Task: estimate the r2SCAN meta-GGA result for MoNb₁₂Sn₃ [Pmmm].
Answer: volume per atom 18 Å³ per atom

Q: What does DFT-LDA give for CNSi₂Zr₄ [P3̄m1] (biaxial ε_∥ = -1.5%, (0001) plane)?
A: The volume per atom is 15 Å³ per atom.

Q: What does r2SCAN+rVV10 give for HfPtCuIn [F-43m]?
A: The volume per atom is 17 Å³ per atom.

Q: What does r2SCAN meta-GGA give for HgPbS₂ [R3̄m] (pressurized to 1.5 GPa)?
A: The volume per atom is 23 Å³ per atom.